Simulation summary

| formula | symmetry | method | result |
|---|---|---|---|
| monoclinic rubidium indium sulfide (RbIn3S5) | #10 | r2SCAN+rVV10 | calculated smallest direct gap 1.59 eV |
| orthorhombic barium gallium selenide (Ba5Ga4Se10) | #42 | DFT-HSE06 | calculated smallest direct gap 2.85 eV; calculated SOC-corrected band gap 2.81 eV |
| monoclinic barium silver gold fluoride (BaAgAuF6) | #5 | DFT-HSE06 | calculated smallest direct gap 2.01 eV; calculated SOC-corrected band gap 1.92 eV; calculated spin-orbit-corrected direct band-gap energy 2.07 eV |
| monoclinic Cs2PaBr2Cl4 | #12 | DFT-HSE06 | calculated smallest direct gap 3.34 eV |